{"formula": "CaYRu2Si2", "sg": "P4mm", "xc": "r2SCAN+SOC", "unit cell volume [Å³]": 117.1, "number of atoms in the cell": 6, "volume per atom [Å³]": 19.51}
{"formula": "Al2GaP2As", "sg": "No. 44", "xc": "PET-OMat-S (machine-learned potential)", "unit cell volume (12 atoms) [Å³]": 260.9}
{"formula": "Ra2NiSb2", "sg": "C2/m", "xc": "r2SCAN+rVV10", "unit cell volume (Z = 4) [Å³]": 686.4, "volume per atom [Å³]": 34.32}
{"formula": "BiGaN2", "sg": "R-3m", "xc": "MACE-MPA-0 (machine-learned potential)", "unit cell volume (hexagonal axes, 12 atoms) [Å³]": 160.7, "volume per atom [Å³]": 13.39}
{"formula": "Rb2CuF5", "sg": "P4/mmm", "xc": "r²SCAN", "remark": "not the ground state", "unit cell volume [Å³]": 146.6, "number of atoms in the cell": 8, "volume per atom [Å³]": 18.33}
{"formula": "Ba2FeNbO6", "sg": "No. 123", "xc": "PBEsol", "remark": "not the ground state", "unit cell volume [Å³]": 131.6, "number of formula units Z": 1}
{"formula": "CdSiS2", "sg": "No. 187", "xc": "LDA", "unit cell volume [Å³]": 166.6, "number of atoms in the cell": 8}
{"formula": "Nb3CN2", "sg": "No. 38", "xc": "PET-MAD-S 1.6 (machine-learned potential)", "unit cell volume (Z = 2) [Å³]": 141.1}
{"formula": "Ba8In8O19", "sg": "No. 8", "xc": "r²SCAN", "unit cell volume [Å³]": 1217, "number of atoms in the cell": 70, "volume per atom [Å³]": 17.38}
{"formula": "BiMn2PtO8", "sg": "No. 65", "xc": "r2SCAN+U", "unit cell volume (Z = 2) [Å³]": 264.5, "volume per atom [Å³]": 11.02}
{"formula": "W2SSe3", "sg": "P3m1", "xc": "PBE+D3(BJ)", "unit cell volume [Å³]": 115.3, "number of atoms in the cell": 6, "volume per atom [Å³]": 19.21}
{"formula": "Li2CrVO4", "sg": "No. 119", "xc": "r2SCAN+U", "unit cell volume [Å³]": 138.1, "number of atoms in the cell": 16}